First-principles data

| Crystal | Symmetry | Functional | Result |
|---|---|---|---|
| Sc<sub>2</sub>Ag<sub>3</sub> | I4/mmm | HISS | conventional cell volume 194.7 Å³; number of formula units Z 2 |
| CaAu2In | P4/mmm | vdW-DF-cx | conventional cell volume (Z = 1) 85.22 Å³ |
| CaRh<sub>2</sub>GaSi | I4mm | r²SCAN | conventional cell volume (Z = 2) 173.6 Å³ |
| Sr2YTaO6 | P21/c | r2SCAN+D3(BJ)-ATM | conventional cell volume (20 atoms) 279.9 Å³; volume per atom 14.00 Å³ |
| BaRu2Si2 | Fddd | r²SCAN | conventional cell volume (Z = 8) 813.6 Å³; volume per atom 20.34 Å³ |
| Sn2GeSiO8 | C2 | r²SCAN | conventional cell volume 383.8 Å³; number of formula units Z 2 |
| La<sub>2</sub>AmO<sub>5</sub> | C2/c | r²SCAN | conventional cell volume (32 atoms) 525.8 Å³ |
| NdPO<sub>4</sub> | P2<sub>1</sub>/c | revPBE+D3 | conventional cell volume 296.4 Å³; number of atoms in the cell 24 |